Calculated properties

- triclinic KScHBP2O9 in P-1, triclinic: r²SCAN vibrational Helmholtz free energy at 50 K 112 meV/atom, vibrational Helmholtz free energy at 100 K 110 meV/atom, vibrational Helmholtz free energy at 200 K 103 meV/atom, vibrational Helmholtz free energy at 298 K 91 meV/atom, vibrational Helmholtz free energy at 600 K 23 meV/atom, vibrational Helmholtz free energy at 1000 K -117 meV/atom
- Pm-3m RuAl(111) on R-3m Bi2Se3(0001): r2SCAN+rVV10 minimum interfacial distance 2.48 Å, interface dipole barrier -0.82 eV